Compound, Symmetry, Theory, Result
Na6CSe, P-6m2, AM05, cell volume V (8 atoms) 183.3 Å³; volume per atom 22.91 Å³
hexagonal InGaO3, P63/mmc, optPBE-vdW, conventional cell volume (Z = 2) 120.6 Å³
P4Si2Ta, R3m, r2SCAN+D4, unit cell volume (hexagonal axes) 403.8 Å³; number of formula units Z 3
BaP4Pd2, I4/mmm, PET-OMat-S (machine-learned potential), unit cell volume 283.3 Å³; number of formula units Z 2; volume per atom 20.24 Å³
Au2HfMg, Fm-3m, AM05, volume of the conventional unit cell 287.4 Å³; number of formula units Z 4
O6SnV2, P-31m, r2SCAN meta-GGA, unit-cell volume 93.43 Å³; number of formula units Z 1
Ga2In3, I4/mmm, PET-OMat-S (machine-learned potential), volume of the conventional unit cell 244.6 Å³; number of formula units Z 2; volume per atom 24.46 Å³
Al2Mn3Nb, P4/mmm, HSE06 hybrid DFT, cell volume V 96.28 Å³; number of atoms in the cell 6
B2 AuMg, Pm-3m, WC, unit cell volume 35.22 Å³; number of atoms in the cell 2; volume per atom 17.61 Å³
Ba4Hf3S12Zr, P-1, r2SCAN meta-GGA, cell volume V (20 atoms) 493.6 Å³
Al7P2As3N2, R3m, GFN1-xTB (tight binding), unit cell volume (hexagonal axes) 795.1 Å³; number of formula units Z 3; volume per atom 18.93 Å³
Al3O6Pt7, R-3m, r2SCAN meta-GGA, "unit cell volume (hexagonal axes, 48 atoms) 565.4 Å³"